Calculated properties

| Crystal | Space group | Theory | Result |
|---|---|---|---|
| Sr4As2HBr | R-3m, rhombohedral | MS1 | cell volume (hexagonal axes) 748.7 Å³; number of atoms in the cell 24; volume per atom 31.19 Å³ |
| ZnMgO2 | P3m1, trigonal | rigid-ion Morse (force field) | cell volume 47.37 Å³; number of formula units Z 1 |
| rutile (titanium(IV) oxide) | - | vdW-DF-cx | cell volume (6 atoms) 62.38 Å³ |
| TaGaO2 | Pmma, orthorhombic | DFT (r2SCAN) | cell volume (80 atoms) 1189 Å³; volume per atom 14.86 Å³ |
| ordered GaAs0.75Sb0.25 | R3m, rhombohedral | DFT (r2SCAN) | cell volume (hexagonal axes) 582.0 Å³; number of atoms in the cell 24 |
| AlIr2Sr2Si | P4mm, tetragonal | PET-MAD-S 1.6 (machine-learned potential) | cell volume 142.6 Å³; number of formula units Z 1 |
| Ag2GeS3 | Cc, monoclinic | DFT (r2SCAN) | cell volume 533.5 Å³; number of formula units Z 4; volume per atom 22.23 Å³ |
| VTa3C4 | Pm-3m, cubic | hybrid DFT (HSE06) | cell volume (8 atoms) 84.38 Å³; volume per atom 10.55 Å³ |
| Zr2Pb3O7 | I4/mmm, tetragonal | DFT (PBE) | cell volume (24 atoms) 371.1 Å³ |
| Nb2Si | I4/mcm, tetragonal | PET-OMat-S (machine-learned potential) | cell volume (12 atoms) 198.6 Å³ |
| ZrSc2N3 | I4/mmm, tetragonal | DFT (r2SCAN) | cell volume (12 atoms) 139.0 Å³ |
| ScSb5O12 | R-3m, rhombohedral | DFT (PBEsol) | cell volume (hexagonal axes, 54 atoms) 712.8 Å³ |
| Al3AsSb2 | P-3m1, trigonal | DFT (PBEsol) | cell volume 128.3 Å³; number of atoms in the cell 6; volume per atom 21.39 Å³ |
| CrAuF3 | P4/nmm, tetragonal | r2SCAN+U | cell volume (Z = 2) 138.4 Å³; volume per atom 13.84 Å³ |
| Ni2Cu3Al6 | P-3m1 | DFT (r2SCAN) | cell volume 145.1 Å³; number of formula units Z 1; volume per atom 13.19 Å³ |
| La2NH3 | P-3m1 | HSEsol | cell volume 76.86 Å³; number of formula units Z 1; volume per atom 12.81 Å³ |